Simulation summary

Sr2PtHfO6 (P21/c) / DFT (r2SCAN) / zz component of the Sr electric-field-gradient tensor in its principal axis system: -3.85 ×10²¹ V/m² / EFG asymmetry (Sr): 0.68 / Sr quadrupolar coupling constant CQ (absolute value): 28.4 MHz / Sr NQR frequency ν_NQR (highest line): 4.54 MHz / zz component of the Hf electric-field-gradient tensor in its principal axis system: 1.28 ×10²¹ V/m² / EFG asymmetry (Hf): 0.68
Th2N2Te (I4/mmm), hole carriers / HSE06+SOC / maximum power factor divided by relaxation time at room temperature: 7.2 ×10¹⁰ W/(m K² s) / maximum power factor divided by relaxation time at 600 K: 23 ×10¹⁰ W/(m K² s) / maximum power factor divided by relaxation time at 900 K: 43 ×10¹⁰ W/(m K² s)
Li4Ba3Sb4 (Immm), hole carriers / HSE06+SOC / maximum PF/τ at room temperature with a Seebeck coefficient of at least 100 μV/K in magnitude: 7.1 ×10¹⁰ W/(m K² s)
ordered CuZn0.5Cd0.5GaS3 (P1) / DFT (PBEsol) / electron effective mass: 0.11 m0
BaSr2S3 (P-3m1) / hybrid DFT (HSE06) / electronic dielectric constant: 4.26 / optical refractive index: 2.06 / birefringence magnitude: 0.004 / sub-bandgap reflectance: 0.121 / electronic polarizability volume: 21.6 Å³ per formula unit
C3H8BrNPd (P21/c) / hybrid DFT (HSE06) / calculated minimum direct band gap: 4.36 eV / calculated band gap with SOC: 4.30 eV
Ti2Zn3In3 (Pmmm) / DFT (r2SCAN) / calculated band gap: 0.00 eV
Hf3Se2 (I4/mmm) / r²SCAN+rVV10 / dNN(Hf–Se): 2.71 angstrom
ordered La2Hf0.5Zr0.5O5 (Amm2) / vdW-DF-cx / calculated minimum direct band gap: 3.701 eV
BaZn2AlGe (I4mm) / DFT (r2SCAN) / heat of formation: -0.37 eV atom⁻¹
ordered In0.5Ga0.5S (Pmn21) / DFT (PBEsol) / volume per atom: 21.2 Å³ per atom
K5ClF4 (R-3m) / DFT (r2SCAN) / non-SOC r2SCAN band gap: 5.22 eV
Ba3InP (C2/m) / r²SCAN+rVV10 / plasma energy: 1.32 eV / r.m.s. Fermi speed: 2.59 ×10⁵ m/s / λ × ρ0: 76.4 ×10⁻¹⁶ Ω m² / minimum plasma frequency: 0.61 eV / largest principal value of ωp: 1.84 eV / ρ × λ (best axis): 42.3 ×10⁻¹⁶ Ω m²
NbPt2 (Immm), +2% uniaxial strain along [010] / hybrid DFT (HSE06) / calculated band gap: 0.00 eV
Pd5O8 (F-43m) / DFT (PBEsol) / B0: 129 GPa
wurtz-kesterite Ag2FeSiS4, spins up-down-up-down / DFT (PBEsol) / net spin moment: 0.00 μB/atom
La6CrO12 (R-3) / DFT (r2SCAN) / B/G: 2.58 / speed of sound (longitudinal): 5.67 km s⁻¹ / transverse elastic wave velocity vt: 2.86 km s⁻¹ / average speed of sound: 3.21 km s⁻¹ / Debye temperature: 382 K / κ_min: 1.0 W/m-K
Mn6Co5Ni (Immm) / DFT (r2SCAN) / ρ × λ (worst axis): 12.9 ×10⁻¹⁶ Ω m² / transport spin polarization Pt: 72 %
Ra2UHfO6 (Fm-3m) / hybrid DFT (HSE06) / size of the largest magnetic moment inside any uranium atomic sphere: 1.67 Bohr magnetons
inverse spinel Zn2SnO4 (P4122) / DFT (r2SCAN) / Fröhlich polaron constant α of conduction electrons: 1.10 / binding energy of the electron polaron: 74 meV / polaron effective mass m*p (electron): 0.30 m0 / mean energy of the longitudinal polar phonons: 67 meV
SrLa3Te4 (Cmmm) / r²SCAN+rVV10 / DOS(EF) (with SOC): 0.56 per eV per atom
TiFeAl5 (P4/mmm) / DFT (r2SCAN) / interband ε2 averaged over 800–2500 nm: 27
(001) SrIrPdGaSn surface (P4/nmm), Sr-terminated, with Ir beneath / DFT (r2SCAN) / electron work function: 2.22 eV
GeTeO5 (P-1) / DFT (r2SCAN) / calculated minimum direct band gap: 2.81 eV
PbSnBr4 (C2/m) / r²SCAN+rVV10 / electron effective mass along b: 0.32 m0 / conduction-band effective mass along c: 0.33 m0 / effective electron mass along a*: 1.3 m0
Hf2Ni2AlAs (I-42d), +2% uniaxial strain along [001], other dimensions held / DFT (r2SCAN) (remark: doubtful) / electron effective mass: 0.54 m0
Ca2YPt7P3 (I-4m2) / DFT (r2SCAN) / DOS(EF) (with SOC): 0.32 per eV per atom / atomisation energy per atom including spin-orbit effects: 5.29 eV atom⁻¹
ordered In0.5Ga0.25Al0.25Se (C2) / DFT (r2SCAN) / min. optical phonon freq. at Γ (imag. as negative): 23.77 cm-1
LiMgAsO4 (Cmcm) / DFT (r2SCAN) / m*h,a: 0.94 m0 / mh* (∥ c): 4.4 m0
Sr2NiCuP2 (P-6m2) / hybrid DFT (HSE06) / stiffness matrix element C33: 120.7 GPa / stiffness matrix element C44: 41.29 GPa / Poisson's ratio (Voigt–Reuss–Hill average): 0.262 / longitudinal acoustic velocity (polycrystalline average): 5.199 km s⁻¹ / polycrystalline shear wave velocity: 2.953 km s⁻¹ / θD from elastic constants: 358.0 K
CaAg (Pnma) / DFT (r2SCAN) / ε2^inter(0.5 eV): 66 / ε2^inter(0.75 eV): 48 / ε2^inter(1 eV): 31 / ε2^inter(1.25 eV): 20 / ε2^inter(1.5 eV): 13 / ε2^inter(2 eV): 9.8
BaV2O6 (P21/c) / DFT (r2SCAN) / C46: -15.0 GPa